Computed values

Ti3Sb (Fm-3m) was studied in DFT (PBE), where its cell volume (16 atoms) equals 281.4 Å³ and its volume per atom equals 17.59 Å³.
Within r2SCAN-L, Hf2Cu2Si2AsP (P4mm) is found to have a cell volume of 124.0 Å³, a number of formula units Z of 1 and a volume per atom of 15.50 Å³.
Within DFT (LDA), LaPt5P (P4/mmm) is found to have a cell volume of 116.5 Å³ and a number of formula units Z of 1.
Within MACE-MPA-0 (machine-learned potential), Hf3ON (R3m) is found to have a cell volume (hexagonal axes, Z = 3) of 209.8 Å³.
Within r2SCAN+rVV10, Ba2TeF2 (I4/mmm) is found to have a cell volume (Z = 2) of 263.7 Å³ and a volume per atom of 26.37 Å³.
Within DFT (PBEsol), Ga2SbAs (Cm) is found to have a cell volume of 408.2 Å³ and a number of atoms in the cell of 16.
Within HSEsol, CsCdAuS2 (Cmme) is found to have a cell volume of 555.0 Å³ and a number of atoms in the cell of 20.
Within PET-OMat-S (machine-learned potential), Li3Bi (P63/mmc) is found to have a cell volume of 169.9 Å³ and a number of atoms in the cell of 8.
Within DFT (PBEsol), Sr3TcN3 (Cmcm) is found to have a cell volume of 506.8 Å³ and a number of atoms in the cell of 28.
MgPd2 (Pnma) was studied in DFT (PBEsol), where its cell volume (12 atoms) equals 180.8 Å³.
Within AM05, W2MoSiC4 (P3m1) is found to have a cell volume of 95.37 Å³ and a number of atoms in the cell of 8.
K4As3PH4 (P1) was studied in PET-MAD-S 1.6 (machine-learned potential), where its cell volume (Z = 1) equals 325.8 Å³.
ThTc2Si2 (I4/mmm) was studied in DFT (r2SCAN), where its cell volume (Z = 2) equals 177.9 Å³.
RuNiGe2 (P21/m) was studied in DFT (PBEsol), where its cell volume equals 110.9 Å³, its number of atoms in the cell equals 8 and its volume per atom equals 13.86 Å³.
Within hybrid DFT (HSE06), KAg3Se2 (C2/m) is found to have a cell volume (Z = 4) of 596.9 Å³.
Ba2TiSnO6 (Fm-3m) was studied in DFT (PBEsol), where its cell volume equals 530.3 Å³, its number of atoms in the cell equals 40 and its volume per atom equals 13.26 Å³.